DFT-r2SCAN predicts that tetragonal Ca2Au3InAl4 intermetallic (space group P-4m2) has an average atomic basin volume of calcium from Bader analysis of 14.6 Å3, an average atomic basin volume of gold from Bader analysis of 35.9 Å3, an average atomic basin volume of indium from Bader analysis of 26.5 Å3 and an average atomic basin volume of aluminum from Bader analysis of 11.0 Å3.
r2SCAN+rVV10 predicts that C15H19ClN2Pd (space group P-1) has an average atomic basin volume of nitrogen from Bader analysis of 10.9 Å3, an average atomic basin volume of hydrogen from Bader analysis of 6.3 Å3, an average atomic basin volume of palladium from Bader analysis of 18.7 Å3, an average atomic basin volume of carbon from Bader analysis of 10.3 Å3 and an average atomic basin volume of chlorine from Bader analysis of 31.1 Å3.
r2SCAN+rVV10 gives RbNaHg2I6 (space group R3) an average atomic basin volume of rubidium from Bader analysis of 29.8 Å3, an average atomic basin volume of sodium from Bader analysis of 10.7 Å3, an average atomic basin volume of mercury from Bader analysis of 30.4 Å3 and an average atomic basin volume of iodine from Bader analysis of 53.5 Å3.
r2SCAN+U+rVV10 gives Cs2TiBr4 (space group I4/mmm) an average atomic basin volume of cesium from Bader analysis of 39.0 Å3, an average atomic basin volume of titanium from Bader analysis of 12.7 Å3 and an average atomic basin volume of bromine from Bader analysis of 39.2 Å3.